crystal & space group & case & method & remark & result \\
\hline
BaSi6ON8 & Imm2 & - & r2SCAN & - & elastic constant (C44) 74.7 GPa; elastic constant (C55) 139 GPa; elastic constant (C66) 96.5 GPa \\
monoclinic InVO4 & C2/m & (010) surface, ending in 2 O (out of 6 O) over In, half a plane of V, 4 O (out of 6 O) and In2V2O4, from the bulk band edges & HSE06 & - & surface electron affinity 3.5 eV \\
TiNbO$_{4}$ & C2/m & - & r2SCAN+U & without LO-TO splitting & highest zone-center phonon frequency 823 cm⁻¹ \\
Rb$_{2}$CdZn$_{2}$S$_{4}$ & C2/m & - & r2SCAN+rVV10 & - & field gradient Vzz (Rb) -2.70 ×10²¹ V/m²; field gradient's asymmetry (Rb) 0.85; quadrupole coupling size (Rb) 8.70 MHz; highest NQR line (Rb) 4.84 MHz; field gradient Vzz (Cd) 18.5 ×10²¹ V/m²; field gradient's asymmetry (Cd) 0.09 \\
Pt6InBi & P4/mmm & - & r2SCAN & - & states at Fermi level with spin-orbit coupling 0.42 per eV per atom \\
Mg$_{2}$CdS$_{3}$ & Fdd2 & - & r2SCAN & - & shear modulus 19.7 GPa; Young's modulus 53.4 GPa; Poisson ratio 0.35; density 3.03 g/cm³; hydrostatic bulk modulus 59.8 GPa; universal anisotropy index 1.3 \\
OsGaIn & I4mm & - & PET-OMat-S (machine-learned potential) & - & elastic constant C44 89.79 GPa; Poisson's ratio (Hill average) 0.267; longitudinal speed of sound in a polycrystal 4.258 km/s; transverse speed of sound in a polycrystal 2.402 km/s; elastic Debye temperature 310.1 K \\
YMn₃B₂ & P6/mmm & - & r2SCAN & - & field gradient Vzz (Y) 4.84 ×10²¹ V/m²; field gradient's asymmetry (Y) 0.00; field gradient Vzz (Mn) -5.52 ×10²¹ V/m²; field gradient's asymmetry (Mn) 0.26; quadrupole coupling size (Mn) 44.0 MHz; highest NQR line (Mn) 13.0 MHz \\
Cs$_{3}$DyY$_{2}$S$_{6}$ & C2/m & - & r2SCAN+rVV10 shifted to the HSE06 gap & 4f levels left out & onset of direct absorption at 1 per μm 3.63 eV; calculated onset above band gap 0.59 eV; onset of direct absorption at 10 per μm 3.79 eV; direct absorption at 589 nm 0.00 per μm; efficiency of an ideal solar cell 0.5 μm thick by direct absorption 0.7 % \\
wadsleyite (Mg$_{2}$SiO$_{4}$) & - & - & r2SCAN & - & rms displacement at 298 K (O, a) 0.064 Å; rms displacement at 298 K (O, b) 0.064 Å; rms displacement at 298 K (O, c) 0.066 Å \\
ordered Ba$_{2.5}$Ca$_{0.5}$Mg$_{2}$ & P4/mmm & In-for-Mg substitution (site 2 of 2), 1-in-16 replacement & HSE06 & - & density of states within about 0.4 eV of the Fermi level 0.830 states/eV per atom \\
K$_{2}$BaSnI$_{6}$ & R3 & uniaxial strain ε = -1.6% along [11-20] & PBEsol & - & lowest optical phonon at the zone centre (negative if imaginary) 24.78 cm⁻¹ \\